compound, theory, result
TiN (100) on top of orthorhombic perovskite BaTiO3 (100), r2SCAN+rVV10, shortest nearest-neighbor distance across the interface 1.99 Å; interface dipole -1.35 eV
Mo3B2 (110) on top of GaPO4 (0001), r2SCAN+rVV10, shortest nearest-neighbor distance across the interface 2.11 Å; interface dipole -0.466 eV
TaN (10-10) [P-62m] on top of BaB2Se6 (001), r2SCAN+rVV10, shortest nearest-neighbor distance across the interface 2.33 Å; interface dipole 0.13 eV
Li (100) on top of Ta3Al2C (100), r2SCAN+rVV10, shortest nearest-neighbor distance across the interface 2.07 Å; interfacial contact potential -1.26 eV
Pm-3m PrCd(110) on P212121 Ag2SiO3(001), r2SCAN+rVV10, shortest nearest-neighbor distance across the interface 2.26 Å; interface dipole -1.51 eV
V2B3 (010) on top of Ag2SiS3 (001), r2SCAN+rVV10, shortest nearest-neighbor distance across the interface 2.09 Å; interface dipole -0.63 eV
P63/mmc PtSb(10-10) on Pnma SrIn2O4(100), r2SCAN+rVV10, shortest nearest-neighbor distance across the interface 2.04 Å; interface dipole 0.11 eV
I4/mmm Gd2BiO2(101) on Pbca HfO2(010), r2SCAN+rVV10, shortest nearest-neighbor distance across the interface 2.04 Å; interface dipole -1.50 eV
LaS (100) on top of AlGaAs2 (100) [zincblende (110)], r2SCAN+rVV10, shortest nearest-neighbor distance across the interface 2.86 Å; interface dipole -2.73 eV
TiB2 (10-11) on top of Bi2Te2S (0001), r2SCAN+rVV10, shortest nearest-neighbor distance across the interface 2.38 Å
Nb2B3 (010) on top of Cu3PSe4 (110), r2SCAN+rVV10, shortest nearest-neighbor distance across the interface 2.22 Å; interface dipole -0.73 eV
R-3m As(0001) on P63/m Si3N4(0001), r2SCAN+rVV10, shortest nearest-neighbor distance across the interface 1.90 Å; interface dipole -0.90 eV